Computed values

With DFT (r2SCAN), we obtain for Cu2WS4 in P-42m, tetragonal a unit cell volume of 159.5 Å³ and a number of atoms in the cell of 7.
With HSE06+D3, we obtain for SiHF3 in Cmc21, orthorhombic a unit cell volume (Z = 4) of 313.5 Å³ and a volume per atom of 15.67 Å³.
With DFT (r2SCAN), we obtain for GdRhTe in F-43m a unit cell volume of 280.2 Å³, a number of formula units Z of 4 and a volume per atom of 23.35 Å³.
With r²SCAN+rVV10, we obtain for Ba2ScAg3Bi4 in P-4m2, tetragonal a unit cell volume (10 atoms) of 296.2 Å³.
With DFT (r2SCAN), we obtain for Cd3S2Te in P3m1, trigonal a unit cell volume (6 atoms) of 170.6 Å³.
With DFT (r2SCAN), we obtain for Mo2ReAlSi5 in Fmm2, orthorhombic a unit cell volume of 482.0 Å³, a number of atoms in the cell of 36 and a volume per atom of 13.39 Å³.
Calculations on ScTi5 in P-62m, hexagonal with PET-OMAD-S (machine-learned potential) yield a unit cell volume of 106.1 Å³ and a number of atoms in the cell of 6.
Calculations on Co4Sn6Te3S3 in R3 with DFT (r2SCAN) yield a unit cell volume (hexagonal axes) of 2056 Å³ and a number of formula units Z of 6.
Calculations on Sm2MgGe2 in P4/mbm, tetragonal with DFT (r2SCAN) yield a unit cell volume (10 atoms) of 235.4 Å³ and a volume per atom of 23.54 Å³.
With DFT (r2SCAN), we obtain for K2Dy4Cu4S9 in C2/m, monoclinic a unit cell volume of 802.6 Å³ and a number of formula units Z of 2.
Calculations on Na2Sb5O3(SCN)2F9 in P-1 with r²SCAN+rVV10 yield a unit cell volume of 796.0 Å³ and a number of atoms in the cell of 50.
With PET-OMAD-S (machine-learned potential), we obtain for SrIr2Si2 in Fmmm, orthorhombic a unit cell volume (Z = 4) of 349.6 Å³.
With r²SCAN+D3(BJ), we obtain for MgSe in R-3m, rhombohedral a unit cell volume (hexagonal axes, Z = 6) of 343.5 Å³.
With DFT-PBE, we obtain for ScIr3B2 in P-62m, hexagonal a unit cell volume (Z = 1) of 78.12 Å³ and a volume per atom of 13.02 Å³.
With DFT-PBEsol, we obtain for Hf4Ir3Au in Pm, monoclinic a unit cell volume (Z = 1) of 143.9 Å³ and a volume per atom of 17.99 Å³.
With DFT-PBEsol, we obtain for ZrMo2C in Cmmm, orthorhombic a unit cell volume (8 atoms) of 116.7 Å³ and a volume per atom of 14.59 Å³.